Computed values

ScInN₂ [P4/mmm, no. 123] by PBEsol => unit-cell volume 47.76 Å³, number of formula units Z 1
BaRh₄Ge₂Sb [P4/mmm, no. 123] by r²SCAN => volume of the conventional unit cell 157.8 Å³, number of atoms in the cell 8, volume per atom 19.73 Å³
Ru₃PtCu₂Al₆ [I4mm, no. 107] by PBEsol => cell volume V 316.7 Å³, number of atoms in the cell 24
LiZn₂GaS₄ [I4̄2m, no. 121] by r²SCAN => volume of the conventional unit cell (Z = 2) 314.8 Å³, volume per atom 19.67 Å³
Cs₃Ag₂BaBr₉ [P3̄m1, no. 164] by r2SCAN+rVV10 => conventional cell volume 537.3 Å³, number of formula units Z 1
CsLiHgF₆ [P312, no. 149] by PBEsol => unit-cell volume (Z = 1) 167.2 Å³, volume per atom 18.58 Å³
W₂Si [I4/mcm, no. 140] by r2SCAN+SOC => volume of the conventional unit cell (12 atoms) 172.8 Å³
Ag2CaPbCl6 [R3] by r²SCAN => volume of the conventional unit cell (hexagonal axes, Z = 3) 806.5 Å³, volume per atom 26.88 Å³